Computed values

1. CaLaRhCu (space group #38): DFT (r2SCAN) cell volume V (8 atoms) 190.8 Å³, volume per atom 23.85 Å³
2. Pb$_{2}$Nb$_{2}$O$_{3}$(SeO$_{3}$)$_{4}$ (space group #15): optB86b-vdW volume of the conventional unit cell 1439 Å³, number of formula units Z 4